## Mn2GaCr3S8 (space group R-3m, rhombohedral)
DFT-r2SCAN results
B/G: 2.34
longitudinal wave velocity: 6.04 km s⁻¹
shear-wave speed cs: 3.15 km s⁻¹
average acoustic velocity: 3.53 km s⁻¹
Debye characteristic temperature: 396 K
κ_min: 0.98 W/m-K

## PdInSb (space group P42/mmc, tetragonal)
DFT-r2SCAN results
remark: metallic, and in good metals electrons carry most of the heat
B/G: 3.80
longitudinal wave velocity: 3.79 km s⁻¹
shear-wave speed cs: 1.67 km s⁻¹
average acoustic velocity: 1.89 km s⁻¹
Debye characteristic temperature: 198 K
κ_min: 0.49 W/m-K

## SrCaAg (space group Cmcm)
DFT-r2SCAN results
remark: metallic, and in good metals electrons carry most of the heat
B/G: 2.03
longitudinal wave velocity: 3.24 km s⁻¹
shear-wave speed cs: 1.76 km s⁻¹
average acoustic velocity: 1.97 km s⁻¹
Debye characteristic temperature: 181 K
κ_min: 0.36 W/m-K

## ScZr2Ni4Si4 (space group Immm)
DFT-r2SCAN results
remark: metallic, and in good metals electrons carry most of the heat
B/G: 1.55
longitudinal wave velocity: 7.16 km s⁻¹
shear-wave speed cs: 4.21 km s⁻¹
average acoustic velocity: 4.67 km s⁻¹
Debye characteristic temperature: 574 K
κ_min: 1.5 W/m-K

## ScV6Sn6 (space group P6/mmm, hexagonal)
DFT-r2SCAN results
remark: metallic, and in good metals electrons carry most of the heat
B/G: 1.49
longitudinal wave velocity: 5.69 km s⁻¹
shear-wave speed cs: 3.39 km s⁻¹
average acoustic velocity: 3.75 km s⁻¹
Debye characteristic temperature: 425 K
κ_min: 1.0 W/m-K

## Sc4IrAu2Zn (space group R-3m, rhombohedral)
DFT-r2SCAN results
remark: metallic, and in good metals electrons carry most of the heat
B/G: 2.74
longitudinal wave velocity: 4.29 km s⁻¹
shear-wave speed cs: 2.12 km s⁻¹
average acoustic velocity: 2.38 km s⁻¹
Debye characteristic temperature: 268 K
κ_min: 0.68 W/m-K

## CoPtAsO6 (space group P-31c, trigonal)
r2SCAN+U results
remark: metallic, and in good metals electrons carry most of the heat
B/G: 1.95
longitudinal wave velocity: 5.99 km s⁻¹
shear-wave speed cs: 3.31 km s⁻¹
average acoustic velocity: 3.69 km s⁻¹
Debye characteristic temperature: 504 K
κ_min: 1.5 W/m-K

## Sc6Mg5Ag (space group Cmmm, orthorhombic)
DFT-r2SCAN results
remark: metallic, and in good metals electrons carry most of the heat
B/G: 1.64
longitudinal wave velocity: 5.75 km s⁻¹
shear-wave speed cs: 3.33 km s⁻¹
average acoustic velocity: 3.70 km s⁻¹
Debye characteristic temperature: 389 K
κ_min: 0.86 W/m-K

## Sc9Ga3O2 (space group P-3m1, trigonal)
DFT-r2SCAN results
remark: metallic, and in good metals electrons carry most of the heat
B/G: 1.61
longitudinal wave velocity: 6.32 km s⁻¹
shear-wave speed cs: 3.69 km s⁻¹
average acoustic velocity: 4.09 km s⁻¹
Debye characteristic temperature: 467 K
κ_min: 1.1 W/m-K

## MnPd14Au (space group P4/mmm, tetragonal)
DFT-r2SCAN results
remark: metallic, and in good metals electrons carry most of the heat
B/G: 3.25
longitudinal wave velocity: 4.56 km s⁻¹
shear-wave speed cs: 2.13 km s⁻¹
average acoustic velocity: 2.40 km s⁻¹
Debye characteristic temperature: 289 K
κ_min: 0.80 W/m-K

## Pd2SnGe (space group Pmn21, orthorhombic)
DFT-r2SCAN results
remark: metallic, and in good metals electrons carry most of the heat
B/G: 2.94
longitudinal wave velocity: 4.35 km s⁻¹
shear-wave speed cs: 2.10 km s⁻¹
average acoustic velocity: 2.37 km s⁻¹
Debye characteristic temperature: 270 K
κ_min: 0.70 W/m-K

## Ca4MnF10 (space group R-3m, rhombohedral)
r2SCAN+U results
B/G: 2.25
longitudinal wave velocity: 6.58 km s⁻¹
shear-wave speed cs: 3.48 km s⁻¹
average acoustic velocity: 3.89 km s⁻¹
Debye characteristic temperature: 492 K
κ_min: 1.4 W/m-K